Computed values

Q: What does r2SCAN give for a Cu2CdIn2Se5(312) slab (Cm, #8)?
A: The surface energy is 0.41 J/m2.

Q: What does r2SCAN give for a CoPdNi3(11-20) slab (R3m, #160) (3.8 Å film)?
A: The surface energy is 2.10 J/m2.

Q: What does r2SCAN give for a Pt2Ge3(210) slab (Pnma, #62)?
A: The surface energy is 1.15 J/m2.

Task: estimate the r2SCAN result for a Ta2W3Si10(110) slab (C2/m, #12).
Answer: surface energy 2.47 J/m2

Task: estimate the r2SCAN+rVV10 result for a CdZnSe2(102) slab (I-42d, #122) (outermost layer Se, subsurface Cd2Zn2Se2).
Answer: surface energy 0.51 J/m2

Q: What does r2SCAN give for the (0001) surface of Ba3InRu2O9 (P63/mmc) (ending in half a plane of In over 3 O)?
A: The surface energy is 0.97 J/m2.

Q: What does LDA give for a NiAu2(110) slab (I4/mmm, #139) (8.0 Å film) (remark: doubtful: it includes the strain energy of another functional's geometry)?
A: The surface energy is 2.09 J/m2.

Q: What does r2SCAN give for an Al10Ge2O19(021) slab (Cmc2_1, #36) (remark: may be polar)?
A: The surface energy is 1.46 J/m2.

Q: What does r2SCAN+rVV10 give for an YPt4Ag(211) slab (F-43m, #216)?
A: The surface energy is 2.02 J/m2.

Q: What does r2SCAN give for a Mn2MoF7(111) slab (C2, #5)?
A: The surface energy is 0.59 J/m2.

Q: What does r2SCAN give for the (110) surface of Nb3Al3C (Fd-3m)?
A: The surface energy is 2.22 J/m2.

Task: estimate the r2SCAN result for the (110) surface of Ti3Pd4 (I4/mmm).
Answer: surface energy 1.61 J/m2